Task: estimate the r2SCAN+U result for LiNbO3-type manganese metastannate.
Answer: conduction-band effective mass 0.28 m0

Task: estimate the DFT-r2SCAN result for GeS4Sn (No. 82).
Answer: conduction-band effective mass 0.42 m0

Q: What does r2SCAN+D3(BJ) give for BaCa2O8Ta2 (No. 160)?
A: The conduction-band effective mass is 0.47 m0.

Q: What does r2SCAN+rVV10 give for CaFeO4 (calcium ferrate(VI)) (No. 88)?
A: The conduction-band effective mass is 2.52 m0.

Task: estimate the r2SCAN+D3(BJ) result for C5H9NO3S (No. 1).
Answer: conduction-band effective mass 3.24 m0

Task: estimate the DFT-PBEsol result for CuAg3Zn2Si2S8 (P1) (+2% uniaxial strain along [010]).
Answer: conduction-band effective mass 0.20 m0

Q: What does r2SCAN+U give for double perovskite MnO6Sr2Te (No. 14)?
A: The conduction-band effective mass is 0.47 m0.

Q: What does r2SCAN+U give for Ni(NO3)2 (nickel nitrate) (No. 31)?
A: The conduction-band effective mass is 16.00 m0.